Computed values

At the r2SCAN+DMFT at 600 K level, monoclinic Mo4Nb4Ba3K5O24 (C2, monoclinic) (double counting: following, bands: r2scan, kelvin: 600) shows a magnetic ions' share of the states at the poorer edge of the gap by DMFT, taken as 0 if there is no gap or a wide band sets it of 0.00 %.

At the PBEsol+DMFT at 600 K with a fixed double counting level, CoRhPd2 (P-6m2) (double counting: fixed, bands: pbesol, kelvin: 600) shows a magnetic ions' share of the states at the poorer edge of the gap by DMFT, taken as 0 if there is no gap or a wide band sets it of 0.00 % and a mean lasting moment of the Co atoms by DMFT of 1.66 μB.

At the PBEsol+DMFT at 600 K with a fixed double counting level, tetragonal Co-Rh compound Co4Rh (I4/m, tetragonal) (double counting: fixed, bands: pbesol, kelvin: 600) shows a magnetic ions' share of the states at the poorer edge of the gap by DMFT, taken as 0 if there is no gap or a wide band sets it of 0.00 %.

According to PBEsol+DMFT at 600 K, tetragonal niobium vanadium oxide NbV2O3 (P4/mmm, tetragonal) (double counting: following, bands: pbesol, kelvin: 600) has a magnetic ions' share of the states at the poorer edge of the gap by DMFT, taken as 0 if there is no gap or a wide band sets it of 0.00 %.

According to r2SCAN+DMFT at 600 K with a fixed double counting, tetragonal V-Mn-Fe compound V4MnFe2 (I4/mmm, tetragonal) (double counting: fixed, bands: r2scan, kelvin: 600) has a magnetic ions' share of the states at the poorer edge of the gap by DMFT, taken as 0 if there is no gap or a wide band sets it of 0.00 %.

At the r2SCAN+DMFT at 600 K with a fixed double counting level, tetragonal V-Co-Ni compound VCo3Ni4 (I4/mmm, tetragonal) (double counting: fixed, bands: r2scan, kelvin: 600) shows a magnetic ions' share of the states at the poorer edge of the gap by DMFT, taken as 0 if there is no gap or a wide band sets it of 0.00 %.

At the r2SCAN+DMFT at 600 K with a fixed double counting level, tetragonal nickel phosphide Ni3P (I-4, tetragonal) shows a magnetic ions' share of the states at the poorer edge of the gap by DMFT, taken as 0 if there is no gap or a wide band sets it of 0.00 %.

According to r2SCAN+DMFT at 600 K with a fixed double counting, hexagonal zirconium manganese phosphide Zr2Mn4P3 (P-62m, hexagonal) has a magnetic ions' share of the states at the poorer edge of the gap by DMFT, taken as 0 if there is no gap or a wide band sets it of 0.00 %.

At the PBEsol+DMFT at 600 K level, tetragonal chromium hafnium nitride CrHfN (P4/nmm, tetragonal) (double counting: following, bands: pbesol, kelvin: 600) shows a magnetic ions' share of the states at the poorer edge of the gap by DMFT, taken as 0 if there is no gap or a wide band sets it of 0.00 %.

At the PBEsol+DMFT at 600 K level, cubic manganese thorium nitride MnThN3 (Pm-3m, cubic) shows a magnetic ions' share of the states at the poorer edge of the gap by DMFT, taken as 0 if there is no gap or a wide band sets it of 0.00 %.

At the r2SCAN+DMFT at 600 K with a fixed double counting level, TaVMn2Sb2 (P-4m2) (double counting: fixed, bands: r2scan, kelvin: 600) shows a magnetic ions' share of the states at the poorer edge of the gap by DMFT, taken as 0 if there is no gap or a wide band sets it of 0.00 %.

According to r2SCAN+DMFT at 600 K with a fixed double counting, hexagonal Ti-Au-Al compound TiAuAl (P63/mmc, hexagonal) has a magnetic ions' share of the states at the poorer edge of the gap by DMFT, taken as 0 if there is no gap or a wide band sets it of 0.00 %.